orthorhombic LiInSe2 was studied in MACE-MPA-0+D3(BJ) (machine-learned potential), where its volume of the conventional unit cell (Z = 4) equals 408.4 Å³.
Within DFT-PBE, chalcopyrite ZnGeAs2 is found to have a conventional cell volume of 375.7 Å³ and a number of formula units Z of 4.
InGaBi2O8 in P-1 was studied in SG4, where its cell volume V equals 153.4 Å³, its number of formula units Z equals 1 and its volume per atom equals 12.78 Å³.
Within r2SCAN+D3(BJ)-ATM, NaRhTe2 in R-3m is found to have a unit cell volume (hexagonal axes, Z = 3) of 298.3 Å³.
MnBiSbTe4 in R3m was studied in PET-OMat-S+D3(BJ) (machine-learned potential), where its cell volume V (hexagonal axes) equals 629.6 Å³, its number of atoms in the cell equals 21 and its volume per atom equals 29.98 Å³.
Ni5Zn in Pmmn was studied in DFT-r2SCAN, where its volume of the conventional unit cell equals 130.3 Å³, its number of atoms in the cell equals 12 and its volume per atom equals 10.86 Å³.
Within DFT-PBEsol, Zr2Ti2Zn2GaSi in C222 is found to have a volume of the unit cell of 259.1 Å³ and a number of formula units Z of 2.
Within HSEsol, CuCdBS3 in Cc is found to have a unit cell volume (Z = 4) of 404.9 Å³.
CuPdO3 in Cmmm was studied in DFT-r2SCAN, where its volume of the unit cell equals 211.6 Å³, its number of atoms in the cell equals 20 and its volume per atom equals 10.58 Å³.
Within r2SCAN+rVV10, Tl2PbAuBr6 in P-1 is found to have a conventional cell volume of 333.8 Å³, a number of atoms in the cell of 10 and a volume per atom of 33.38 Å³.
Within DFT-PBE, TiSi2O6 in C2 is found to have a unit cell volume (18 atoms) of 276.8 Å³.
ThOs2SiC in Cmcm was studied in DFT-r2SCAN, where its conventional cell volume equals 319.0 Å³ and its number of atoms in the cell equals 20.
Within DFT-PBEsol, Hf4RuRh in P4/mmm is found to have a cell volume of 108.8 Å³, a number of atoms in the cell of 6 and a volume per atom of 18.13 Å³.
Within MS-PBEl, YAlTe2 in Pm (remark: doubtful: this method may have relaxed the cell to another structure than the given one) is found to have a unit cell volume (Z = 1) of 107.0 Å³ and a volume per atom of 26.75 Å³.
Ba2Ag3Ga5 in P-4m2 was studied in DFT-r2SCAN, where its unit cell volume (10 atoms) equals 232.6 Å³.
FePTe3 in R-3 was studied in rev-vdW-DF2, where its unit cell volume (hexagonal axes, 30 atoms) equals 695.3 Å³ and its volume per atom equals 23.18 Å³.
Within r2SCAN+rVV10, K11Bi5O12 in Cm is found to have a cell volume (56 atoms) of 1177 Å³ and a volume per atom of 21.02 Å³.
Within OFR2, PtIr2 in P-3m1 is found to have a cell volume (3 atoms) of 43.41 Å³.
Within DFT-r2SCAN, NbIr2 in I4/mmm is found to have a volume of the conventional unit cell (6 atoms) of 94.81 Å³.
Within DFT-PBEsol, C15 CaIr2 in Fd-3m is found to have a conventional cell volume (Z = 8) of 420.4 Å³.
Na2Te in Fm-3m was studied in vdW-DF2, where its unit cell volume (Z = 4) equals 402.5 Å³.
Within MACE-MPA-0 (machine-learned potential), Mg2Cd2S3Se in Pmmm is found to have a unit cell volume (8 atoms) of 162.2 Å³ and a volume per atom of 20.28 Å³.
Within DFT-PBEsol, Fe4Co4SiGe3 in Cm is found to have a volume of the conventional unit cell of 538.7 Å³ and a number of formula units Z of 4.
CaRu3SnGe in P-6m2 was studied in DFT-r2SCAN (remark: doubtful), where its volume of the conventional unit cell equals 111.4 Å³ and its number of formula units Z equals 1.
Within PET-OMat-S (machine-learned potential), In2AlP2As in P-3m1 is found to have a cell volume V (Z = 1) of 121.7 Å³ and a volume per atom of 20.28 Å³.
TlGeSbI6 in P312 was studied in SevenNet-0 (machine-learned potential), where its cell volume V equals 412.4 Å³ and its number of formula units Z equals 1.
Within DFT-r2SCAN, Y2ScSiC in Cmcm is found to have a volume of the unit cell (Z = 4) of 410.8 Å³ and a volume per atom of 20.54 Å³.
Within r2SCAN+rVV10, SbBTe in R-3m is found to have a cell volume V (hexagonal axes) of 381.7 Å³ and a number of atoms in the cell of 18.
Within r2SCAN+D4, ZrI3 in Pnnm is found to have a volume of the conventional unit cell (16 atoms) of 576.0 Å³.
Within DFT (LDA), InGaPSb in R3m is found to have a cell volume V (hexagonal axes) of 633.1 Å³, a number of atoms in the cell of 24 and a volume per atom of 26.38 Å³.
Within PET-OMat-S (machine-learned potential), zinc-blende GaBi in F-43m is found to have a unit cell volume (8 atoms) of 271.1 Å³ and a volume per atom of 33.89 Å³.
Within DFT-r2SCAN, Na4Ir3O8 in P4132 is found to have a unit cell volume of 727.8 Å³ and a number of formula units Z of 4.